First-principles data

According to r2SCAN+rVV10, AgMg<sub>2</sub>ScSe<sub>4</sub> (Cmmm) has a net moment of 0.0 μB/atom.
At the r²SCAN level, O<sub>5</sub>Sr<sub>4</sub>Zn (P-3m1) shows a net moment of 0.0 μB/atom.
According to r²SCAN, triclinic As<sub>2</sub>Cu<sub>4</sub>O<sub>9</sub> has a net moment of 0.0 μB/atom.
According to r²SCAN, CrMn2GeC (I4/mcm) has a net moment of 0.0 μB/atom.
At the HSE level, EuSrTi2O6 (I-42m) (at 2 GPa) shows a net moment of 0.7 μB/atom.
At the r²SCAN level, AgMn2GaSe4 (I-42m) (on the lattice of AgCd2GaSe4) shows a net moment of 1.2 μB/atom.
At the MVS level, AgCoNi<sub>2</sub> (Imm2) shows a net moment of 0.8 μB/atom.
At the HSE level, AlCa<sub>2</sub>CoO<sub>6</sub> (C2/m) shows a net moment of 0.2 μB/atom.